Computed values

Task: estimate the PBEsol+DMFT result for La₂RuRh₃Si₂P₂ (C2).
Answer: electronic heat capacity coefficient γ 13.56 mJ/(mol K²)

Q: What does DFT-r2SCAN give for Nb3Ni2Si (Fd-3m)?
A: The energy above hull is 56 meV/atom, the cohesive energy is 5.97 eV/atom, the states at Fermi level is 0.71 per eV per atom, the unenhanced Sommerfeld coefficient is 10.08 mJ/(mol K²) and the density is 8.12 g/cm³.

Q: What does DFT-r2SCAN give for Nb3Rh (Fm-3m)?
A: The energy above hull is 81 meV/atom, the cohesive energy is 6.42 eV/atom, the states at Fermi level is 0.59 per eV per atom, the unenhanced Sommerfeld coefficient is 5.60 mJ/(mol K²) and the density is 9.48 g/cm³.

Task: estimate the r²SCAN+U, quasi-harmonic to first order, at constant pressure, with the electrons' part, if any result for La₂Ti₂O₇ (P2₁).
Answer: heat capacity at constant pressure at 300 K by r2SCAN+U 218 J/(mol K)